formula & space group & method & unit cell volume [Å³] & number of atoms in the cell \\
\hline
cubic RhAgNa$_{2}$Cl$_{6}$ & Fm$\bar{3}$m, #225 & PET-OMAD-S (machine-learned potential) & 944.4 & 40 \\
cubic TlCl & Pm$\bar{3}$m, #221 & revTPSS & 55.30 & 2 \\